First-principles data

1. BeCN2 (I-4m2): DFT-LDA G_Hill 33.74 GPa, polycrystalline Young's modulus (Hill) 93.33 GPa, elastic tensor component C11 227.6 GPa, elastic tensor component C12 10.20 GPa, elastic tensor component C13 91.10 GPa
2. ordered Mg0.4Cd0.2Zn0.4S (I-4m2): SevenNet-0 (machine-learned potential) G_Hill 22.84 GPa, polycrystalline Young's modulus (Hill) 60.75 GPa, elastic tensor component C11 97.56 GPa, elastic tensor component C12 31.15 GPa, elastic tensor component C13 50.13 GPa, elastic tensor component C33 78.12 GPa